{"formula": "FeGaIrO₆", "sg": "P3̄1c, No. 163", "case": "T/K = 300", "xc": "r²SCAN+U", "median mean free path of heat-carrying phonons [nm]": 37, "median group speed of heat-conducting phonon modes [km s⁻¹]": 3.1, "median lifetime of heat-carrying phonons [ps]": 9.6}
{"formula": "Sr₆CaSn(BO₃)₆", "sg": "R3̄, No. 148", "case": "T/K = 300", "xc": "DFT-r2SCAN", "median mean free path of heat-carrying phonons [nm]": 19, "median group speed of heat-conducting phonon modes [km s⁻¹]": 2.8, "median lifetime of heat-carrying phonons [ps]": 4.9}
{"formula": "Ge₂TeS₂", "sg": "Cc, No. 9", "case": "T/K = 600", "xc": "r²SCAN+rVV10", "median mean free path of heat-carrying phonons [nm]": 5.2, "median group speed of heat-conducting phonon modes [km s⁻¹]": 1.3, "median lifetime of heat-carrying phonons [ps]": 3.7}
{"formula": "Mg3CoCl8", "sg": "R-3m", "case": "at 300 K", "xc": "r²SCAN+U+rVV10", "median mean free path of heat-carrying phonons [nm]": 24, "median group speed of heat-conducting phonon modes [km s⁻¹]": 2.8, "median lifetime of heat-carrying phonons [ps]": 7.3}
{"formula": "tetragonal spinel CdMn₂O₄", "case": "T/K = 300", "xc": "r²SCAN+U", "median mean free path of heat-carrying phonons [nm]": 31, "median group speed of heat-conducting phonon modes [km s⁻¹]": 2.8, "median lifetime of heat-carrying phonons [ps]": 12}
{"formula": "Sr₆N₂Te₃", "sg": "R3̄c, No. 167", "case": "T/K = 600", "xc": "r²SCAN+rVV10", "median mean free path of heat-carrying phonons [nm]": 11, "median group speed of heat-conducting phonon modes [km s⁻¹]": 2.2, "median lifetime of heat-carrying phonons [ps]": 4.4}
{"formula": "LaGa3(BO3)4", "sg": "R32", "case": "at 300 K", "xc": "DFT-r2SCAN", "median mean free path of heat-carrying phonons [nm]": 16, "median group speed of heat-conducting phonon modes [km s⁻¹]": 2.8, "median lifetime of heat-carrying phonons [ps]": 5.2}
{"formula": "olivine-type CaYGaO4", "sg": "Pnma", "case": "at 600 K", "xc": "DFT-r2SCAN", "median mean free path of heat-carrying phonons [nm]": 31, "median group speed of heat-conducting phonon modes [km s⁻¹]": 3.4, "median lifetime of heat-carrying phonons [ps]": 7.6}
{"formula": "YbOCl", "sg": "R3̄m, No. 166", "case": "T/K = 300", "xc": "r²SCAN+rVV10", "median mean free path of heat-carrying phonons [nm]": 47, "median group speed of heat-conducting phonon modes [km s⁻¹]": 2.4, "median lifetime of heat-carrying phonons [ps]": 19}
{"formula": "SrCr₄Se₈", "sg": "R3̄m, No. 166", "case": "T/K = 300", "xc": "r²SCAN+rVV10", "median mean free path of heat-carrying phonons [nm]": 28, "median group speed of heat-conducting phonon modes [km s⁻¹]": 2.0, "median lifetime of heat-carrying phonons [ps]": 13}
{"formula": "KZn₄Sb₃O₁₂", "sg": "R3, No. 146", "case": "T/K = 600", "xc": "DFT-r2SCAN", "median mean free path of heat-carrying phonons [nm]": 35, "median group speed of heat-conducting phonon modes [km s⁻¹]": 2.9, "median lifetime of heat-carrying phonons [ps]": 9.3}
{"formula": "Ga₂SeS₂", "sg": "I4₁md, No. 109", "case": "T/K = 600", "xc": "r²SCAN+rVV10", "median mean free path of heat-carrying phonons [nm]": 66, "median group speed of heat-conducting phonon modes [km s⁻¹]": 2.2, "median lifetime of heat-carrying phonons [ps]": 21}
{"formula": "double perovskite Sr₂GdNbO₆", "case": "T/K = 300", "xc": "DFT-r2SCAN", "median mean free path of heat-carrying phonons [nm]": 18, "median group speed of heat-conducting phonon modes [km s⁻¹]": 2.7, "median lifetime of heat-carrying phonons [ps]": 6.0}
{"formula": "Gd₇O₁₂", "sg": "R3̄, No. 148", "case": "T/K = 600", "xc": "DFT-r2SCAN", "median mean free path of heat-carrying phonons [nm]": 11, "median group speed of heat-conducting phonon modes [km s⁻¹]": 2.5, "median lifetime of heat-carrying phonons [ps]": 3.6}
{"formula": "Co21Ge2B6", "sg": "Fm-3m", "case": "at 600 K", "xc": "DFT-r2SCAN", "median mean free path of heat-carrying phonons [nm]": 19, "median group speed of heat-conducting phonon modes [km s⁻¹]": 2.9, "median lifetime of heat-carrying phonons [ps]": 5.3}
{"formula": "CaGe2O5", "sg": "Pbam", "case": "at 300 K", "xc": "DFT-r2SCAN", "median mean free path of heat-carrying phonons [nm]": 63, "median group speed of heat-conducting phonon modes [km s⁻¹]": 4.0, "median lifetime of heat-carrying phonons [ps]": 15}